formula & space group & theory & calculated smallest direct gap [eV] \\
\hline
monoclinic Al2Ga2N3P & No. 8 & DFT-HSE06 & 0.637 \\
NaTlBa2Br6 & R3 & SOGGA11-X & 6.392 \\
trigonal B3P2Sb & No. 156 & HISS & 2.379 \\
RbLuRuH6 & F-43m & HSEsol+SOC & 3.449 \\